DFT-r2SCAN run on YbPt4Hg (F-43m) finished: Yb-5d N(E_F) per eV per Yb atom = 0.20, Yb-4f N(E_F) per eV per Yb atom = 4.30, Pt-5d N(E_F) per eV per Pt atom = 0.39, Hg-5d N(E_F) per eV per Hg atom = 0.011
DFT-r2SCAN run on Y2CuAg3 intermetallic (P4mm) finished: Y-4d N(E_F) per eV per Y atom = 0.65, Cu-3d N(E_F) per eV per Cu atom = 0.043, Ag-4d N(E_F) per eV per Ag atom = 0.024
DFT-r2SCAN run on TiBiSb (Fmmm) finished: Ti-3d N(E_F) per eV per Ti atom = 0.52, Bi-6s N(E_F) per eV per Bi atom = 0.008, Bi-6p N(E_F) per eV per Bi atom = 0.13, Sb-5s N(E_F) per eV per Sb atom = 0.005, Sb-5p N(E_F) per eV per Sb atom = 0.18
DFT-r2SCAN run on ScZr2Ru2 intermetallic (Cmcm) finished: Sc-3d N(E_F) per eV per Sc atom = 0.29, Zr-4d N(E_F) per eV per Zr atom = 0.45, Ru-4d N(E_F) per eV per Ru atom = 0.22
DFT-r2SCAN run on SrPtSnGe2 (strontium platinum tin germanide) (I4mm) finished: Sr-4d N(E_F) per eV per Sr atom = 0.18, Pt-5d N(E_F) per eV per Pt atom = 0.24, Sn-5s N(E_F) per eV per Sn atom = 0.033, Sn-5p N(E_F) per eV per Sn atom = 0.34, Ge-4s N(E_F) per eV per Ge atom = 0.059, Ge-4p N(E_F) per eV per Ge atom = 0.34
DFT-r2SCAN run on BaPt2As2 (P21/m) finished: Ba-5d N(E_F) per eV per Ba atom = 0.42, Pt-5d N(E_F) per eV per Pt atom = 0.48, As-4s N(E_F) per eV per As atom = 0.059, As-4p N(E_F) per eV per As atom = 0.55
DFT-r2SCAN run on Ti5WRu6 intermetallic (Immm) finished: Ti-3d N(E_F) per eV per Ti atom = 0.43, W-5d N(E_F) per eV per W atom = 1.02, Ru-4d N(E_F) per eV per Ru atom = 0.24
DFT-r2SCAN run on CaMgIn2 intermetallic (P4/mmm) finished: Ca-3d N(E_F) per eV per Ca atom = 0.55, In-5s N(E_F) per eV per In atom = 0.050, In-5p N(E_F) per eV per In atom = 0.50
DFT-r2SCAN run on Hf2RhPt intermetallic (Cmcm) finished: Hf-5d N(E_F) per eV per Hf atom = 0.48, Rh-4d N(E_F) per eV per Rh atom = 0.27, Pt-5d N(E_F) per eV per Pt atom = 0.12
DFT-r2SCAN run on Y2CoCuC (yttrium cobalt copper carbide) (P4/mmm) finished: Y-4d N(E_F) per eV per Y atom = 0.48, Co-3d N(E_F) per eV per Co atom = 0.54, Cu-3d N(E_F) per eV per Cu atom = 0.069, C-2p N(E_F) per eV per C atom = 0.11
DFT-r2SCAN run on Mg14ZnSn intermetallic (Amm2) finished: Zn-3d N(E_F) per eV per Zn atom = 0.007, Sn-5s N(E_F) per eV per Sn atom = 0.054, Sn-5p N(E_F) per eV per Sn atom = 0.56
r²SCAN+rVV10 run on Er5Bi3 intermetallic (Pnma) finished: Er-5d N(E_F) per eV per Er atom = 0.87, Bi-6s N(E_F) per eV per Bi atom = 0.007, Bi-6p N(E_F) per eV per Bi atom = 0.093
DFT-r2SCAN run on Mg4Ag5 intermetallic (P63/mcm) finished: Ag-4d N(E_F) per eV per Ag atom = 0.024
DFT-r2SCAN run on Ca2Ag5Zn4 (Immm) finished: Ca-3d N(E_F) per eV per Ca atom = 0.39, Ag-4d N(E_F) per eV per Ag atom = 0.037, Zn-3d N(E_F) per eV per Zn atom = 0.005
DFT-r2SCAN run on BaCu9Si4 (barium copper silicide) (I4/mcm) finished: Ba-5d N(E_F) per eV per Ba atom = 0.31, Cu-3d N(E_F) per eV per Cu atom = 0.054, Si-3p N(E_F) per eV per Si atom = 0.20
DFT-r2SCAN run on Sc4RuInGa2 (R-3m) finished: Sc-3d N(E_F) per eV per Sc atom = 0.42, Ru-4d N(E_F) per eV per Ru atom = 0.61, In-5s N(E_F) per eV per In atom = 0.018, In-5p N(E_F) per eV per In atom = 0.26, Ga-4s N(E_F) per eV per Ga atom = 0.064, Ga-4p N(E_F) per eV per Ga atom = 0.13